{"compound": "tetragonal Hf3Co4Ga", "space_group": "P4/mmm, no. 123", "method": "PBEsol+DMFT", "electronic specific-heat coefficient γ [mJ/(mol K²)]": 26.432}
{"compound": "cubic Mg3BeSe4", "space_group": "P-43m, no. 215", "method": "PET-OMAD-S (machine-learned potential)", "mean coefficient of linear thermal expansion at T = 300 K [ppm/°C]": 6.328, "Grüneisen γ(300 K)": 0.624, "isobaric heat capacity C_p at T = 300 K [J/(mol K)]": 179.92, "third-law entropy at 298.15 K [J/(mol K)]": 243.68}
{"compound": "La2TeI2", "space_group": "R-3m", "method": "r²SCAN+rVV10, harmonic", "highest frequency in the r²SCAN phonon dispersion [cm⁻¹]": 167, "r2SCAN vibrational entropy at 298 K [J/(mol K)]": 241.5, "largest imaginary phonon frequency from dispersion-corrected r2SCAN (given as negative, 0 if none) [cm⁻¹]": 0}
{"compound": "tetragonal SrAg8Ga4", "space_group": "I4/mmm, no. 139", "method": "DFT (r2SCAN)", "E_hull [meV/atom]": 49, "atomization energy per atom [eV per atom]": 2.91, "total DOS at the Fermi energy [per eV per atom]": 0.26, "band-structure Sommerfeld coefficient γ_band [mJ/(mol K²)]": 7.9, "mass density [g/cm3]": 8.61}
{"compound": "Ag2CuSbTe4", "space_group": "I-42m", "method": "r²SCAN+rVV10", "E_hull [meV/atom]": 78, "atomization energy per atom [eV per atom]": 2.92, "total DOS at the Fermi energy [per eV per atom]": 0.32, "band-structure Sommerfeld coefficient γ_band [mJ/(mol K²)]": 6.08, "mass density [g/cm3]": 6.16, "energy of formation including the spin-orbit interaction [eV per atom]": -0.010}
{"compound": "CaLaAl3O7", "space_group": "Cmm2", "method": "DFT (r2SCAN)", "vibrational entropy at 50 K [J/(mol K)]": 14, "vibrational entropy at 100 K [J/(mol K)]": 53, "vibrational entropy at 200 K [J/(mol K)]": 139, "vibrational entropy at 298 K [J/(mol K)]": 215, "vibrational entropy at 600 K [J/(mol K)]": 385, "vibrational entropy at 1000 K [J/(mol K)]": 528}
{"compound": "cubic YSc3O6", "space_group": "Ia-3, no. 206", "method": "DFT (r2SCAN)", "vibrational entropy at 50 K [J/(mol K)]": 5, "vibrational entropy at 100 K [J/(mol K)]": 30, "vibrational entropy at 200 K [J/(mol K)]": 102, "vibrational entropy at 298 K [J/(mol K)]": 171, "vibrational entropy at 600 K [J/(mol K)]": 322, "vibrational entropy at 1000 K [J/(mol K)]": 444}
{"compound": "Lu2NiO5", "space_group": "C2/m", "method": "PET-MAD, harmonic, on a structure that the potential relaxed and DFT didn't", "edge ratio ν_high/ν_low of the lowest-lying vibrational band gap predicted by an ML potential (1 for a gapless spectrum)": 1, "zero-point energy from a machine-learned potential [meV/atom]": 66.6, "MLIP vibrational entropy S_vib at 298 K [J/(mol K)]": 150.4}
{"compound": "orthorhombic DyNiZn", "space_group": "Pnma, no. 62", "system": "double counting: fixed, bands: pbesol, kelvin: 600", "method": "PBEsol+DMFT at 600 K with a fixed double counting", "remark": "4f levels left out", "minimum of the magnetic-ion character at the VBM and at the CBM (DMFT, 0 if gapless or if the gap is set by a wide band) [%]": 0.00, "electronic heat capacity coefficient by DMFT [mJ/(mol K²)]": 4.47}
{"compound": "tetragonal CaPbMo2O8", "space_group": "I-4, no. 82", "method": "PET-OMAD-S (machine-learned potential)", "mean coefficient of linear thermal expansion at T = 300 K [ppm/°C]": 15.95, "Grüneisen γ(300 K)": 1.478, "isobaric heat capacity C_p at T = 300 K [J/(mol K)]": 238.7, "third-law entropy at 298.15 K [J/(mol K)]": 288.6}
{"compound": "orthorhombic BaCu3O4", "space_group": "Cmmm, no. 65", "system": "uniaxial strain ε = +3% along [001]", "method": "PBEsol+DMFT", "electronic specific-heat coefficient γ [mJ/(mol K²)]": 24.456}
{"compound": "tetragonal LaRu2Si2", "space_group": "I4/mmm, no. 139", "method": "DFT (r2SCAN)", "λ": 0.25, "percentage of the electron-phonon coupling constant λ from the three lowest branches [%]": 31, "superconducting T_c [K]": 0.00, "T_c^aniso [K]": 0.00, "phonon-enhanced Sommerfeld coefficient [mJ/(K² mol of formula units)]": 5.3, "Fermi-level density of states g(E_F) summed over spin [per eV per atom]": 0.36, "experiment": "Sommerfeld coefficient = 6.5 mJ/(mol K²) (ThCr2Si2 type)"}
{"compound": "tetragonal TiFe3Al2", "space_group": "P4/mmm, no. 123", "method": "PBEsol+DMFT", "electronic specific-heat coefficient γ [mJ/(mol K²)]": 30.396}
{"compound": "rhombohedral Sr2Cu5Au12", "space_group": "R-3m, no. 166", "method": "DFT (r2SCAN)", "E_hull [meV/atom]": 36, "atomization energy per atom [eV per atom]": 3.66, "total DOS at the Fermi energy [per eV per atom]": 0.27, "band-structure Sommerfeld coefficient γ_band [mJ/(mol K²)]": 12.2, "mass density [g/cm3]": 13.7, "energy of formation including the spin-orbit interaction [eV per atom]": -0.294}
{"compound": "tetragonal MgHf3Mn2", "space_group": "P4/mmm, no. 123", "method": "DFT (r2SCAN)", "E_hull [meV/atom]": 127, "atomization energy per atom [eV per atom]": 4.51, "total DOS at the Fermi energy [per eV per atom]": 0.27, "band-structure Sommerfeld coefficient γ_band [mJ/(mol K²)]": 3.84, "mass density [g/cm3]": 10.32, "energy of formation including the spin-orbit interaction [eV per atom]": 0.021}
{"compound": "tetragonal Hf5TaRh4", "space_group": "P4/mmm, no. 123", "method": "DFT (r2SCAN)", "E_hull [meV/atom]": 46, "atomization energy per atom [eV per atom]": 6.87, "total DOS at the Fermi energy [per eV per atom]": 0.66, "band-structure Sommerfeld coefficient γ_band [mJ/(mol K²)]": 15.7, "mass density [g/cm3]": 13.92, "energy of formation including the spin-orbit interaction [eV per atom]": -0.721}